Calculated properties

DFT (r2SCAN) gives Pd2 Se4 V1 (Pbam) a density of 6.73 g/cm³, an energy above competing phases of 89 meV/atom, a cohesive energy of 3.79 eV/atom and a states at Fermi level of 0.24 per eV per atom. r2SCAN+rVV10 gives melt-quenched amorphous Ge8Si12Te80 (remark: a learned potential made the glass) a density of 5.15 g/cm³. DFT-PBEsol gives Al1 Mg8 (I4/mmm) a density of 1.880 g/cm³, a mean distance to the nearest neighbour of 3.069 Å, a lattice constant a of 9.392 Å, a lattice constant c of 4.435 Å and a mean distance from the Mg site to its 12 nearest neighbours of 3.138 Å. DFT (r2SCAN) gives Bi1 Sb1 Sc3 Te1 (P2/c) (2 + 2 superlattice) a density of 6.299 g/cm³, a mean distance to the nearest neighbour of 2.926 Å, a lattice constant a of 10.28 Å, a lattice constant b of 8.388 Å, a lattice constant c of 7.256 Å and a β of the conventional cell of 90.06 °. DFT (r2SCAN) predicts that Ba1 Cu4 La1 (P6/mmm) has a density of 6.502 g/cm³, a mean distance to the nearest neighbour of 2.764 Å, a lattice constant a of 4.359 Å, a lattice constant c of 8.233 Å and a mean distance from the Cu site to its 7 nearest neighbours of 2.891 Å. DFT-PBEsol predicts that V2CrPd (Ama2) has a density of 8.265 g/cm³, a mean distance to the nearest neighbour of 2.414 Å, a lattice constant a of 4.722 Å, a lattice constant b of 6.638 Å, a lattice constant c of 6.674 Å and a mean distance from Cr to its 14 nearest neighbours of 2.735 Å. hybrid DFT (HSE06) gives Na2AuH5 (I4mm) a density of 4.064 g/cm³, a mean distance to the nearest neighbour of 1.890 Å, a lattice constant a of 5.085 Å, a lattice constant c of 7.836 Å and a mean distance from the Na site to its 10 nearest neighbours of 2.642 Å. vdW-DF-cx gives O3 Sb1 Sc1 (R-3) a density of 5.41 g/cm³. a learned potential gives melt-quenched amorphous Sb25Se75 (remark: the network and its density may be an artifact of the potential) a density of 4.965 g/cm³ and a number density of 33.343 atoms/nm³. r2SCAN+rVV10 predicts that melt-quenched amorphous 85.1SiO2·10.3Al2O3·4.6Y2O3 (remark: a learned potential made the glass) has a density of 2.523 g/cm³, a Young's modulus of 68.476 GPa, a mean coordination of the cations of 4.148, a mean bond length of 1.721 Å and a formation energy of -3.060 eV/atom. DFT (r2SCAN) gives Mn7 Ni17 Sn8 (Fm-3m) a density of 8.95 g/cm³, an energy above competing phases of 34 meV/atom, a cohesive energy of 4.21 eV/atom and a states at Fermi level of 0.63 per eV per atom. DFT (r2SCAN) predicts that Cu4 Ga1 Pt1 (P-3m1) (remark: elastically unstable) has a density of 11.4 g/cm³. r2SCAN+rVV10 predicts that melt-quenched amorphous Ge20As30Se50 (remark: a learned potential made the glass) has a density of 4.45 g/cm³. DFT (r2SCAN) predicts that Ge3 In1 Te4 (R-3m) has a density of 6.38 g/cm³, a cohesive energy of 2.98 eV/atom and a states at Fermi level of 0.235 per eV per atom. r2SCAN+rVV10 predicts that melt-quenched amorphous 28.2Al2O3·43.6ZrO2·28.2HfO2 (remark: a learned potential made the glass) has a density of 5.726 g/cm³, a Young's modulus of 153.390 GPa, a mean coordination of the cations of 5.739, a mean bond length of 2.016 Å and a formation energy of -3.504 eV/atom. DFT (r2SCAN) gives Al2 Ni1 Pd1 Tc2 Ti2 (P-4m2) (2 + 2 superlattice) a density of 7.603 g/cm³, a mean distance to the nearest neighbour of 2.617 Å, a lattice constant a of 4.290 Å, a lattice constant c of 12.12 Å, a mean distance from Pd to its 8 nearest neighbours of 2.645 Å and a mean distance from Ni to its 8 nearest neighbours of 2.607 Å. r2SCAN+rVV10 predicts that non-crystalline Si$_{0.91}$Y$_{0.09}$O$_{1.5}$N$_{0.31}$ (remark: a learned potential made the glass) has a density of 2.64 g/cm³. DFT (r2SCAN) gives Al3 Fe5 Hf1 Mo1 (C2/m) a density of 7.84 g/cm³, an energy above competing phases of 116 meV/atom, a cohesive energy of 4.77 eV/atom and a states at Fermi level of 0.63 per eV per atom. DFT (r2SCAN) predicts that Cu4 Mn1 Se2 Te2 (C2) has a density of 6.250 g/cm³, a mean distance to the nearest neighbour of 2.455 Å, a lattice constant a of 12.85 Å, a lattice constant b of 5.742 Å, a lattice constant c of 5.742 Å and a β of the conventional cell of 115.1 °. DFT (r2SCAN) gives InMo3S3 (P63/m) a density of 5.69 g/cm³, an energy above competing phases of 27 meV/atom and a cohesive energy of 4.63 eV/atom. DFT (r2SCAN) gives ErNi4B (P6/mmm) a density of 9.57 g/cm³, an energy above competing phases of -21 meV/atom and a states at Fermi level of 0.37 per eV per atom. DFT (r2SCAN) predicts that YGaO3 (R3c) has a density of 6.095 g/cm³, a mean distance to the nearest neighbour of 2.007 Å, a lattice constant a of 5.411 Å, a lattice constant c of 13.32 Å and a mean distance from the Y site to its 6 nearest neighbours of 2.326 Å. DFT (r2SCAN) predicts that Ba1 Pt5 (P6/mmm) has a density of 15.91 g/cm³, an energy above competing phases of -90 meV/atom, a cohesive energy of 5.62 eV/atom and a states at Fermi level of 0.50 per eV per atom. Experiment gives Ba1 Pt5 (P6/mmm) a density of 16.21 g/cm³ (CaCu5 type, X-ray density, X-ray powder diffraction). r2SCAN+U gives Cu11 O24 Y6 (P-1) a density of 5.91 g/cm³ and an energy above competing phases of 43 meV/atom.